Simulation summary

LaPt2Ga2 (space group I4/mmm) by DFT (r2SCAN) => principal EFG component V_zz at the La site 11.1 ×10²¹ V/m², La quadrupolar asymmetry parameter η_Q 0.00, modulus of the lanthanum nuclear quadrupole coupling e²Qq/h 55.1 MHz, highest zero-field quadrupole resonance frequency of the La nuclei 11.8 MHz, principal EFG component V_zz at the Ga site -2.03 ×10²¹ V/m², Ga quadrupolar asymmetry parameter η_Q 0.00
MoTe2Se2Br (space group P-1) by r²SCAN+rVV10 => calculated band gap E_g 1.17 eV
Mn4O(PO4)2 (space group P21/c) by r²SCAN+U => Bader partial charge averaged over Mn sites 1.56 e, Bader partial charge averaged over P sites 3.87 e, Bader partial charge averaged over O sites -1.55 e
CsTaAs2O8 (space group C2/m), +1% equibiaxial strain in (010) by DFT-PBEsol => average volume per atom 18.3 Å^3/atom
Li2Ga (space group Cmcm), uniaxial ε_[010] = +2%, ε_⊥ = 0 by hybrid DFT (HSE06) => softest optical mode frequency at q = 0 (negative if unstable) 78.36 cm^-1
infinite-layer YNiO2 by hybrid DFT (HSE06) (remark: doubtful) => highest spin magnetic moment among all atomic sites 0.888 μ_B
BaPtIn3(100) slab (space group P4/nmm), 9.6 Å thick film by DFT (r2SCAN) => γ_surf 0.73 J m-2
Eu5Sn3S12 (space group Pmc21) by DFT (r2SCAN) => per-atom electron population of the occupied S(3p) states 4.6, mean energy of the filled sulfur 3p states measured from the Fermi level -2.69 eV